Calculated properties

1. Si: the Si(001) surface with 2 Ge, 1 Si and 2 H added, structure 1361ee: PBEsol ΔE vs. initial structure -0.39 eV